{"compound": "rock-salt sodium iodide", "method": "r2SCAN+rVV10", "mean phonon frequency (Na) [cm-1]": 130, "mean phonon frequency (I) [cm-1]": 63}